Formula & Case & Theory & Remark & Mixing energy relative to isostructural CoBr$_{2}$ and ZnBr$_{2}$ sheets [meV per atom] \\
\hline
ZnCo3Br8 & sheet & DFT-LDA & doubtful: it includes the strain energy of another functional's geometry & -1.661 \\